Simulation summary

crystal	symmetry	system	method	result
Mn₃Ga₄	C2/m	(112̄) surface plane	RPBE	RPBE ΔE_ads(*H) -0.22 eV; RPBE-calculated adsorption energy E_ads for OH -0.30 eV; RPBE-calculated ΔE_ads(H) − ΔE_ads(OH) 0.08 eV
LaVO4	I41/a	-	HSE06	theoretical minimum vertical gap between the valence and conduction bands 4.80 eV
Sc₈CAs₃Te₄	R3̄m	-	r2SCAN	free-carrier plasma energy without interband screening 2.99 eV; unscreened plasma energy (minimum over polarisation directions) 2.15 eV; first (lowest) plasmon energy 17.03 eV; solar absorptance of an opaque sample 63 %; visible light transmission (VLT) through a 10 nm film 44 %; hyperbolic bandwidth 0.09 eV
BaSrAgSb	F4̄3m	-	HSE06	theoretical electronic band gap 0.38 eV